Computed values

Within HSE06 hybrid DFT, Pm<sub>6</sub>UO<sub>12</sub> (R-3) (remark: 4f levels left out) is found to have a calculated smallest valence-to-conduction band separation at the same k-point of 3.62 eV, a bandgap calculated with spin–orbit coupling (SOC) of 3.44 eV and a calculated spin-orbit-corrected direct band-gap energy of 3.47 eV.
Within r2SCAN with HSE06 band edges, a substitutional fluorine impurity at the oxygen site in barium germanate (P2<sub>1</sub>2<sub>1</sub>2<sub>1</sub>) (Wyckoff site 4a, x = 0.24, y = 0.1, z = 0.59) is found to have a zero-phonon line (ZPL) for hole capture at q = -1 of 3.27 eV, a Franck-Condon shift d<sub>FC</sub> for capture of a hole by a center of charge -1 of 1.52 eV, a mean phonon energy of the q → q + 1 hole-capture transition with q = -1 of 45 meV, a Huang–Rhys factor (lower bound) for hole capture in the -1 charge state of 33.5, a classical activation barrier to radiationless hole capture at a centre of charge -1 of 0.51 eV and an emission peak energy for radiative hole capture in charge state -1 of 1.76 eV.